| compound | space group | system | method | remark | result |
|---|---|---|---|---|---|
| Li₈PbO₆ | R-3 | holes | r²SCAN + SOC | - | thermopower at 900 K for a doping level of 1e+18 cm⁻³ 886 uV/K; thermopower at 900 K for a doping level of 1e+19 cm⁻³ 687 uV/K; thermopower at 900 K for a doping level of 1e+20 cm⁻³ 489 uV/K; thermopower at 900 K for a doping level of 1e+21 cm⁻³ 291 uV/K |
| TlGaSe₂ | I4/mcm | conduction electrons | HSE06 + SOC | - | thermopower at 900 K for a doping level of 1e+18 cm⁻³ -358 uV/K; thermopower at 900 K for a doping level of 1e+19 cm⁻³ -328 uV/K; thermopower at 900 K for a doping level of 1e+20 cm⁻³ -158 uV/K |
| K₂Zr(BO₃)₂ | R-3m | conduction electrons | r²SCAN + SOC | - | thermopower at 900 K for a doping level of 1e+18 cm⁻³ -663 uV/K; thermopower at 900 K for a doping level of 1e+19 cm⁻³ -465 uV/K; thermopower at 900 K for a doping level of 1e+20 cm⁻³ -272 uV/K; thermopower at 900 K for a doping level of 1e+21 cm⁻³ -106 uV/K |
| MgPtO₃ | R3c | holes | r²SCAN + SOC | The undoped crystal's own electrons and holes change the coefficient by 10 μV/K or more up to 10¹⁸ per cm³ at 900 K, and the second set's often at heavier doping and lower temperature too. Those values hang on the gap, and on giving electrons and holes the same relaxation time. r2SCAN usually makes a gap too narrow. HSE06 gives these bands a gap of 2.71 eV | thermopower at 900 K for a doping level of 1e+18 cm⁻³ 757 uV/K; thermopower at 900 K for a doping level of 1e+19 cm⁻³ 617 uV/K; thermopower at 900 K for a doping level of 1e+20 cm⁻³ 419 uV/K; thermopower at 900 K for a doping level of 1e+21 cm⁻³ 222 uV/K |
| Cu₂MgSnSe₄ | I-42m | holes | r²SCAN + SOC | The undoped crystal's own electrons and holes change the coefficient by 10 μV/K or more up to 10¹⁸ per cm³ at 300 K, up to 10¹⁹ at 600 K and up to 10²⁰ at 900 K, and the second set's often at heavier doping and lower temperature too. Those values, of which some even have their sign reversed, hang on the gap, and on giving electrons and holes the same relaxation time. r2SCAN usually makes a gap too narrow. HSE06 gives these bands a gap of 0.91 eV | thermopower at 900 K for a doping level of 1e+18 cm⁻³ -75 uV/K; thermopower at 900 K for a doping level of 1e+19 cm⁻³ 4 uV/K; thermopower at 900 K for a doping level of 1e+20 cm⁻³ 303 uV/K; thermopower at 900 K for a doping level of 1e+21 cm⁻³ 171 uV/K |
| NaHoSe₂ | R-3m | conduction electrons | r²SCAN + SOC | - | thermopower at 900 K for a doping level of 1e+18 cm⁻³ -674 uV/K; thermopower at 900 K for a doping level of 1e+19 cm⁻³ -476 uV/K; thermopower at 900 K for a doping level of 1e+20 cm⁻³ -282 uV/K; thermopower at 900 K for a doping level of 1e+21 cm⁻³ -116 uV/K |
| SrMgO₂ | Pnma | holes | r²SCAN + SOC | - | thermopower at 900 K for a doping level of 1e+18 cm⁻³ 829 uV/K; thermopower at 900 K for a doping level of 1e+19 cm⁻³ 630 uV/K; thermopower at 900 K for a doping level of 1e+20 cm⁻³ 432 uV/K; thermopower at 900 K for a doping level of 1e+21 cm⁻³ 235 uV/K |
| thortveitite-type Ca₂As₂O₇ | - | conduction electrons | HSE06 + SOC | - | thermopower at 900 K for a doping level of 1e+18 cm⁻³ -552 uV/K; thermopower at 900 K for a doping level of 1e+19 cm⁻³ -355 uV/K; thermopower at 900 K for a doping level of 1e+20 cm⁻³ -171 uV/K |